Simulation summary

| formula | symmetry | system | theory | electron deformation potential [eV] |
|---|---|---|---|---|
| tetragonal ZnBeTe₂ (zinc beryllium telluride) | I4̄2d | temperature: 900, bands: hse06, carriers: electrons, doping: 19 | strained cells' levels (r2SCAN, without spin-orbit coupling) | 2.9 |
| Lu2Mo4O15 | P21/c | - | strained cells' levels (r2SCAN, without spin-orbit coupling) | 1.0 |
| MgZnSe2 | P-4m2 | - | strained cells' levels (r2SCAN, without spin-orbit coupling) | 4.3 |